{"formula": "BeS", "sg": "P63mc", "case": "at 300 K", "xc": "r2SCAN meta-GGA", "frequency at 50% cumulative lattice thermal conductivity for 100 nm grains [1/cm]": 202, "frequency at 90% cumulative lattice thermal conductivity for 100 nm grains [1/cm]": 284}